Simulation summary

DFT (r2SCAN) predicts that NbLuO4 in #12 has a maximum polar LO phonon wavenumber of 970 1/cm.